DFT results

HfTiZr2S8 [I-42m] | PBE | cell volume V (24 atoms): 492.4 Å³ | volume per atom: 20.51 Å³
Nb4CN3 [P4/mmm] | WC | cell volume V: 85.61 Å³ | number of formula units Z: 1 | volume per atom: 10.70 Å³
Y5Co4Ga3 [Pm] | r²SCAN | cell volume V: 233.4 Å³ | number of atoms in the cell: 12
Rh2O3(II)-type Fe2O3 | r2SCAN+U | cell volume V (Z = 4): 197.2 Å³
Al4SiN2S [Fmm2] | PBEsol | cell volume V (Z = 4): 481.7 Å³ | volume per atom: 15.05 Å³
HfFeCu2 [P1] | r²SCAN | cell volume V: 826.8 Å³ | number of atoms in the cell: 60
B2 ScCu [Pm-3m] | PBEsol | cell volume V: 33.17 Å³ | number of formula units Z: 1 | volume per atom: 16.58 Å³
Sr4Hf3O10 [Cmce] | r2SCANh | cell volume V (68 atoms): 1063 Å³
Co4Mn5S8Cl2 [P-4m2] | r2SCAN+rVV10 | cell volume V (19 atoms): 383.2 Å³
VNb2CN2 [P-6m2] | MACE-MPA-0 (machine-learned potential) | cell volume V (Z = 1): 62.69 Å³
Hg3Cd3In [I4mm] | r²SCAN | cell volume V: 331.8 Å³ | number of formula units Z: 2
HgScAu2Si2 [P-6m2] | r²SCAN | cell volume V (Z = 1): 110.8 Å³